First-principles data

formula; symmetry; system; functional; remark; result
ordered ZnTe0.5Se0.5; I-42d, #122; substitutional Li on the Zn site; DD-RSH-CAM; -; "acceptor ionization energy (-/0) 0.06 eV; E_CBM - E(-/0) 2.74 eV"
Ba-Zn-In compound Ba3Zn3In2; Cmcm, #63; -; r2SCAN meta-GGA; -; atomic volume 31.2 Å³/atom
potassium lead cerium bromide (KPb2CeBr8); P2/m, #10; -; r²SCAN+U; -; "VB1–VB2 splitting in the spin channel of the VBM 0.74 eV; energy separation between the spin-up and spin-down valence-band maxima 0.75 eV"
NaCuMnSe2; Cm; +1.6% biaxial strain in the (001) plane; DFT (PBEsol); doubtful; mh* (harmonic average over directions) 0.350 mₑ